Calculated properties

* Sc3Sb2Te (Immm): DFT-r2SCAN unit cell volume 305.6 Å³, number of atoms in the cell 12
* Rb3KMg2H8 (P-3m1): DFT-r2SCAN unit cell volume 284.6 Å³, number of atoms in the cell 14, volume per atom 20.33 Å³
* cubic dysprosium dihydride: DFT-PBE unit cell volume (Z = 4) 140.8 Å³
* ordered InAs0.25P0.75 (I-42m): r2SCAN+rVV10 unit cell volume (16 atoms) 417.9 Å³, volume per atom 26.12 Å³